{"formula": "ZrO2", "sg": "Pnma", "case": "at 300 K", "xc": "DFT-r2SCAN", "percentage ratio of third-order to harmonic forces under classical thermal sampling": 12, "four-phonon share of heat-carrying phonon scattering in per cent": 3, "percentage of lattice thermal conductivity from wave-like tunnelling": 2}
{"formula": "Sm4Ge3S12", "sg": "R3c", "case": "at 300 K", "xc": "DFT-r2SCAN", "percentage ratio of third-order to harmonic forces under classical thermal sampling": 17, "four-phonon share of heat-carrying phonon scattering in per cent": 20, "percentage of lattice thermal conductivity from wave-like tunnelling": 46}
{"formula": "orthorhombic bilayer lanthanum nickelate", "sg": "Cmcm", "case": "at a temperature of 300 K", "xc": "r2SCAN+U", "percentage ratio of third-order to harmonic forces under classical thermal sampling": 18, "four-phonon share of heat-carrying phonon scattering in per cent": 18, "percentage of lattice thermal conductivity from wave-like tunnelling": 35}
{"formula": "Zn2MnTeO6", "sg": "C2/c", "case": "at 300 K", "xc": "r2SCAN+U", "percentage ratio of third-order to harmonic forces under classical thermal sampling": 16, "four-phonon share of heat-carrying phonon scattering in per cent": 6, "percentage of lattice thermal conductivity from wave-like tunnelling": 4}
{"formula": "zinc-blende InP", "sg": "F-43m", "case": "at 600 K", "xc": "r2SCAN+rVV10", "percentage ratio of third-order to harmonic forces under classical thermal sampling": 25, "four-phonon share of heat-carrying phonon scattering in per cent": 45, "percentage of lattice thermal conductivity from wave-like tunnelling": 1}
{"formula": "Bi2InS4Cl", "sg": "C2/m", "case": "at a temperature of 300 K", "xc": "r2SCAN+rVV10", "percentage ratio of third-order to harmonic forces under classical thermal sampling": 17, "four-phonon share of heat-carrying phonon scattering in per cent": 16, "percentage of lattice thermal conductivity from wave-like tunnelling": 16}
{"formula": "Y6MnSi2S14", "sg": "P3", "case": "at a temperature of 300 K", "xc": "DFT-r2SCAN", "percentage ratio of third-order to harmonic forces under classical thermal sampling": 16, "four-phonon share of heat-carrying phonon scattering in per cent": 7, "percentage of lattice thermal conductivity from wave-like tunnelling": 14}
{"formula": "Sr2MnAsO6", "sg": "I4/m", "case": "at a temperature of 300 K", "xc": "r2SCAN+U", "percentage ratio of third-order to harmonic forces under classical thermal sampling": 14, "four-phonon share of heat-carrying phonon scattering in per cent": 10, "percentage of lattice thermal conductivity from wave-like tunnelling": 9}
{"formula": "CsFeMo2O8", "sg": "P-3", "case": "at a temperature of 300 K", "xc": "r2SCAN+U", "percentage ratio of third-order to harmonic forces under classical thermal sampling": 15}
{"formula": "LaCu3S3", "sg": "P-31m", "case": "at a temperature of 300 K", "xc": "DFT-r2SCAN", "percentage ratio of third-order to harmonic forces under classical thermal sampling": 23, "four-phonon share of heat-carrying phonon scattering in per cent": 28, "percentage of lattice thermal conductivity from wave-like tunnelling": 14}
{"formula": "BaY2GeN4", "sg": "Cmcm", "case": "at a temperature of 600 K", "xc": "DFT-r2SCAN", "percentage ratio of third-order to harmonic forces under classical thermal sampling": 21, "four-phonon share of heat-carrying phonon scattering in per cent": 12, "percentage of lattice thermal conductivity from wave-like tunnelling": 11}
{"formula": "Rb2Ni2TeO6", "sg": "C2/m", "case": "at a temperature of 300 K", "xc": "r2SCAN+U", "percentage ratio of third-order to harmonic forces under classical thermal sampling": 15, "four-phonon share of heat-carrying phonon scattering in per cent": 8, "percentage of lattice thermal conductivity from wave-like tunnelling": 6}